DFT results

DFT (PBEsol) run on triclinic ZnIn3AsTe4 [P1] finished: mean electron effective mass = 0.06 m_e
SCAN+rVV10 run on RbKAu2SeS [Amm2] finished: mean electron effective mass = 0.41 m_e
r2SCAN+rVV10 run on orthorhombic KGdMgTe3 [Cmcm] finished: mean electron effective mass = 24.00 m_e
OFR2 run on KAuS3 [C2/c] finished: mean electron effective mass = 0.80 m_e
r2SCAN+rVV10 run on monoclinic C14H10N2OS [Pc] finished: mean electron effective mass = 2.80 m_e
r2SCAN+U+rVV10 run on trigonal ordered MnI0.5Br1.5 [P-3m1] finished: mean electron effective mass = 1.90 m_e
r2SCAN+rVV10 run on monoclinic Tl3OF [P21/m] finished: mean electron effective mass = 0.45 m_e
r2SCAN+rVV10 run on monoclinic C10H14GeN6O4 [C2/c] finished: mean electron effective mass = 3.50 m_e
r2SCAN+rVV10 run on cubic Cs6RaCl8 [Fm-3m] finished: mean electron effective mass = 0.45 m_e
DFT (r2SCAN) run on monoclinic ScSnF5 [C2/c] finished: mean electron effective mass = 1.10 m_e
DFT (PBEsol) run on monoclinic ordered Sr0.75Ca1.25NF [Cm] finished: mean electron effective mass = 0.37 m_e
HISS run on SrMgF4 [I41/a] finished: mean electron effective mass = 0.54 m_e
DFT (r2SCAN) run on cubic LiScC [F-43m] finished: mean electron effective mass = 0.87 m_e
r2SCAN+rVV10 run on tetragonal SrSnSe2 [P4/mmm] finished: mean electron effective mass = 0.11 m_e
r2SCAN+U run on tetragonal Ba2AlMoO6 [I4/mmm] finished: mean electron effective mass = 1.30 m_e
r2SCAN+rVV10 run on BaZrN2 [P4/nmm], +3% uniaxial strain along [001], other dimensions held finished: mean electron effective mass = 0.33 m_e